Simulation summary

Cd2Fe3 (R-3m) was studied in r2SCAN, where its volume of the conventional unit cell (hexagonal axes, Z = 6) equals 477.6 Å³.
Sc3Ir (Pnma) was studied in r2SCAN, where its volume of the conventional unit cell equals 342.2 Å³ and its number of atoms in the cell equals 16.
Within LDA, MgO2Sn (P2_1/m) is found to have a volume of the conventional unit cell of 123.9 Å³ and a number of formula units Z of 2.
Ga2Se2Te2Zn (C2) was studied in N12, where its volume of the conventional unit cell (Z = 2) equals 380.2 Å³.
Within LDA, VW2 (I4/mmm) is found to have a volume of the conventional unit cell of 86.78 Å³ and a number of formula units Z of 2.
CuSe3TiTl (P2_1/m) was studied in r2SCAN, where its volume of the conventional unit cell (Z = 2) equals 278.4 Å³.
Al3NbRu4 (Cmmm) was studied in r2SCAN, where its volume of the conventional unit cell equals 222.6 Å³ and its number of formula units Z equals 2.
Within r2SCAN, Sc2GeSe5 (P-1) is found to have a volume of the conventional unit cell of 834.9 Å³, a number of formula units Z of 4 and a volume per atom of 26.09 Å³.
Within PBEsol, tin ditelluride (Fdd2) is found to have a volume of the conventional unit cell (72 atoms) of 2898 Å³.
BeSeTeZn (Pmm2) was studied in PBEsol, where its volume of the conventional unit cell (4 atoms) equals 88.61 Å³ and its volume per atom equals 22.15 Å³.
Within HSE06, Y3ScRh4Te4 (P-43m) is found to have a volume of the conventional unit cell of 264.7 Å³ and a number of formula units Z of 1.
Hf2ZrGa3Al6 (Fmmm) was studied in r2SCAN, where its volume of the conventional unit cell equals 823.4 Å³ and its number of atoms in the cell equals 48.
In2Ta3V3 (I4mm) was studied in MACE-MPA-0 (machine-learned potential), where its volume of the conventional unit cell equals 277.6 Å³ and its number of atoms in the cell equals 16.
Cu8CdZn15Al8S32 (I-4) was studied in B3LYP, where its volume of the conventional unit cell equals 2592 Å³ and its number of formula units Z equals 2.
Within r2SCAN, As4Nb2Sr3 (Pnma) is found to have a volume of the conventional unit cell of 996.1 Å³ and a number of formula units Z of 4.
In3Se4 (R-3m) was studied in optB86b-vdW, where its volume of the conventional unit cell (hexagonal axes, Z = 3) equals 533.8 Å³.
O6SnTi2 (P-31m) was studied in r2SCAN, where its volume of the conventional unit cell equals 96.84 Å³ and its number of atoms in the cell equals 9.
orthorhombic terbium chromite was studied in r2SCAN+U, where its volume of the conventional unit cell equals 220.2 Å³ and its number of atoms in the cell equals 20.
Within r2SCAN, Au8GeS6 (Pna2_1) is found to have a volume of the conventional unit cell of 1384 Å³, a number of atoms in the cell of 60 and a volume per atom of 23.06 Å³.
B2 AlIr was studied in PBEsol, where its volume of the conventional unit cell equals 26.78 Å³ and its number of atoms in the cell equals 2.
Within r2SCAN, Ga4As3F3 (Cm) is found to have a volume of the conventional unit cell of 371.7 Å³ and a number of formula units Z of 2.
Within rMS-RPBEl, CaMg2Pt2 (I4/mmm) is found to have a volume of the conventional unit cell of 210.8 Å³, a number of atoms in the cell of 10 and a volume per atom of 21.08 Å³.
GaAl2BP4 (P3m1) was studied in HSE06, where its volume of the conventional unit cell (Z = 1) equals 145.5 Å³ and its volume per atom equals 18.19 Å³.
Within r2SCANh, Au2O48Sr16Ti11Zr3 (P1) is found to have a volume of the conventional unit cell of 995.2 Å³, a number of atoms in the cell of 80 and a volume per atom of 12.44 Å³.
Within r2SCAN, TaW (Ama2) is found to have a volume of the conventional unit cell of 276.4 Å³ and a number of atoms in the cell of 16.
Ag3In2 (P-3m1) was studied in MACE-MPA-0 (machine-learned potential), where its volume of the conventional unit cell (Z = 1) equals 110.3 Å³.
Within r2SCAN, YCu3Ge2 (Cmcm) is found to have a volume of the conventional unit cell (24 atoms) of 380.9 Å³.
Within Stillinger-Weber (force field), Cd5ZnS3Se3 (P3m1) is found to have a volume of the conventional unit cell (Z = 1) of 303.6 Å³.
Within r2SCAN, AuKSe2 (P4/mbm) is found to have a volume of the conventional unit cell of 223.3 Å³ and a number of formula units Z of 2.
Within rVV10, MoNbSeTe3 (P3m1) is found to have a volume of the conventional unit cell of 313.5 Å³ and a number of atoms in the cell of 12.
MnNi5 (Cmmm) was studied in MEAM (force field), where its volume of the conventional unit cell equals 134.0 Å³ and its number of formula units Z equals 2.
ScTaAlAs (Pmmn) was studied in PBEsol, where its volume of the conventional unit cell (Z = 2) equals 150.2 Å³ and its volume per atom equals 18.77 Å³.